Calculated properties

## orthorhombic CaPdO3 (Pnma, no. 62)
r2SCAN results
calculated band gap Eg: 0.57 eV

## tetragonal Co2B (I4/mcm, no. 140), +1.6% biaxial strain in the (001) plane
HSE06 results
calculated band gap Eg: 0.00 eV
experimental value: unstrained Co2B (I4/mcm): band gap 0 eV (a metal, no gap)

## monoclinic Na2Si7As6 (C2/m, no. 12)
HSE06 results
calculated band gap Eg: 1.14 eV

## rhombohedral AgCoS2 (R-3m, no. 166)
HSE06 results
calculated band gap Eg: 1.28 eV

## tetragonal Rb3MnCl5 (I4/mcm, no. 140)
PBEsol+DMFT results
calculated band gap Eg: 4.63 eV

## rhombohedral PbBi2S4 (R-3m, no. 166)
HSE06 results
calculated band gap Eg: 1.34 eV

## cubic ZrB12 (Fm-3m, no. 225), +2.4% biaxial strain in the (111) plane, other dimensions held
r2SCAN results
calculated band gap Eg: 0.00 eV
experimental value: unstrained ZrB12 (Fm-3m): band gap 0 eV (a metal, no gap)

## Nb5SiAs2 (I4/mcm)
r2SCAN results
calculated band gap Eg: 0.00 eV

## cubic Tl3VSe4 (I-43m, no. 217), +3% biaxial strain in the (111) plane
TASK results
calculated band gap Eg: 1.97 eV

## tetragonal B2NP (I-42d, no. 122)
PBEsol results
calculated band gap Eg: 2.21 eV

## orthorhombic Ti7Mn8ZnH2 (Cmmm, no. 65)
r2SCAN results
calculated band gap Eg: 0.00 eV

## tetragonal CaMg4Sn3 (P4/mmm, no. 123)
r2SCAN results
calculated band gap Eg: 0.00 eV

## D019 Ti3Sn
HSE06 results
calculated band gap Eg: 0.00 eV

## monoclinic CsMnNpS3 (P2_1/m, no. 11)
HSE06 results
calculated band gap Eg: 1.63 eV

## Li2PtF6 (Fm-3m)
DD-RSH-CAM results
calculated band gap Eg: 8.90 eV

## hexagonal Pb(SeH)I (P6_3mc, no. 186)
HSE06 results
calculated band gap Eg: 2.37 eV

## orthorhombic Ge2N2O (Cmc2_1, no. 36)
r2SCAN0+SOC results
calculated band gap Eg: 5.69 eV

## alpha-As2Se3
HSE06 results
calculated band gap Eg: 2.00 eV
experimental value: band gap 1.85 eV

## Sr3Y8CuF32 (Pm)
r2SCAN0 results
calculated band gap Eg: 6.88 eV

## monoclinic HgC4H10S2 (C2/c, no. 15)
evGW0 results
calculated band gap Eg: 5.04 eV

## Ru6Al5Sn (Cmmm)
r2SCAN results
calculated band gap Eg: 0.00 eV

## TiIr2 (Pnma)
OFR2 results
calculated band gap Eg: 0.00 eV

## Na2UO3(TeO3) (R3)
r2SCAN results
calculated band gap Eg: 1.15 eV

## chalcopyrite CdSnAs2, on the r2SCAN+rVV10 structure
HISS results
calculated band gap Eg: 0.57 eV
experimental value: band gap 0.26 eV (chalcopyrite, 0 K)